{"formula": "tetragonal SnZnCu2Se4", "sg": "I-42m", "case": "ε_biax = +1% in the (110) plane", "xc": "PET-OMAD-S (machine-learned potential)", "softest optical mode frequency at q = 0 (negative if unstable) [1/cm]": 59.87}
{"formula": "LiHSe", "sg": "Ama2", "xc": "PBE0", "softest optical mode frequency at q = 0 (negative if unstable) [1/cm]": 80.11}